Computed values

crystal; symmetry; theory; result
WNi9Sb2; P4/mmm, tetragonal; r2SCAN; "W 5d partial density of states at the Fermi level per eV per W atom 1.52; Ni 3d partial density of states at the Fermi level per eV per Ni atom 0.77; Sb 5s partial density of states at the Fermi level per eV per Sb atom 0.030; Sb 5p partial density of states at the Fermi level per eV per Sb atom 0.48"
Mn5Rh6As; Immm, orthorhombic; r2SCAN; "Mn 3d partial density of states at the Fermi level per eV per Mn atom 0.47; Rh 4d partial density of states at the Fermi level per eV per Rh atom 0.49; As 4s partial density of states at the Fermi level per eV per As atom 0.027; As 4p partial density of states at the Fermi level per eV per As atom 0.11"
TiV2Au; P4_2/mmc, tetragonal; r2SCAN; "Ti 3d partial density of states at the Fermi level per eV per Ti atom 0.84; V 3d partial density of states at the Fermi level per eV per V atom 1.20; Au 5d partial density of states at the Fermi level per eV per Au atom 0.14"
Y2RhSi3; Fmmm; r2SCAN; "Y 4d partial density of states at the Fermi level per eV per Y atom 0.31; Rh 4d partial density of states at the Fermi level per eV per Rh atom 0.18; Si 3p partial density of states at the Fermi level per eV per Si atom 0.12"
DyNiSn; Pnma, orthorhombic; r2SCAN; "Dy 5d partial density of states at the Fermi level per eV per Dy atom 0.56; Ni 3d partial density of states at the Fermi level per eV per Ni atom 0.52; Sn 5s partial density of states at the Fermi level per eV per Sn atom 0.022; Sn 5p partial density of states at the Fermi level per eV per Sn atom 0.39"
La4AuGaN; Cmcm, orthorhombic; r2SCAN; "La 5d partial density of states at the Fermi level per eV per La atom 1.00; La 4f partial density of states at the Fermi level per eV per La atom 0.091; Au 5d partial density of states at the Fermi level per eV per Au atom 0.11; Ga 4s partial density of states at the Fermi level per eV per Ga atom 0.017; Ga 4p partial density of states at the Fermi level per eV per Ga atom 1.05; N 2p partial density of states at the Fermi level per eV per N atom 0.061"
SrPd4P2; P4_2/mnm, tetragonal; r2SCAN; "Sr 4d partial density of states at the Fermi level per eV per Sr atom 0.33; Pd 4d partial density of states at the Fermi level per eV per Pd atom 0.43; P 3p partial density of states at the Fermi level per eV per P atom 0.59"
Ag2SbTeS4; C2/c, monoclinic; r2SCAN; "Ag 4d partial density of states at the Fermi level per eV per Ag atom 0.11; Sb 5s partial density of states at the Fermi level per eV per Sb atom 0.11; Sb 5p partial density of states at the Fermi level per eV per Sb atom 0.057; Te 5s partial density of states at the Fermi level per eV per Te atom 0.024; Te 5p partial density of states at the Fermi level per eV per Te atom 0.98; S 3p partial density of states at the Fermi level per eV per S atom 0.34"
Th2AmAs3; Immm; r²SCAN+rVV10; "Th 6d partial density of states at the Fermi level per eV per Th atom 0.41; Th 5f partial density of states at the Fermi level per eV per Th atom 0.20; Am 6d partial density of states at the Fermi level per eV per Am atom 0.27; Am 5f partial density of states at the Fermi level per eV per Am atom 0.53; As 4s partial density of states at the Fermi level per eV per As atom 0.002; As 4p partial density of states at the Fermi level per eV per As atom 0.080"
Ag6ZnSn; P-1, triclinic; r2SCAN; "Ag 4d partial density of states at the Fermi level per eV per Ag atom 0.037; Zn 3d partial density of states at the Fermi level per eV per Zn atom 0.004; Sn 5s partial density of states at the Fermi level per eV per Sn atom 0.056; Sn 5p partial density of states at the Fermi level per eV per Sn atom 0.51"